The N 1s core level of BaN2 (barium diazenide) (space group No. 15) (reference: TiN, in space group 225) was studied in DFT (r2SCAN), where its binding energy from the Fermi level equals 397.63 eV, its binding energy shift equals 0.46 eV, its initial state part of the shift equals 1.04 eV and its screening part of the shift equals -0.58 eV.
The O 1s core level of Y3MgO (space group Pm-3m) (reference: IrO2, in space group 136) was studied in DFT (r2SCAN), where its binding energy from the Fermi level equals 531.30 eV, its binding energy shift equals 1.30 eV, its initial state part of the shift equals 0.75 eV and its screening part of the shift equals 0.55 eV.
Within hybrid DFT (HSE06), the Zr 3d5/2 core level of ZrGe2 (zirconium digermanide) (space group No. 63) is found to have a binding energy from the Fermi level of 178.63 eV.
The Mn 2p core level of Mn3Pd5 (space group Cmmm) (reference: ferromagnetic MnP, in space group 62) was studied in DFT (r2SCAN), where its binding energy from the Fermi level equals 639.18 eV, its binding energy shift equals 0.48 eV, its initial state part of the shift equals -0.59 eV and its screening part of the shift equals 1.07 eV.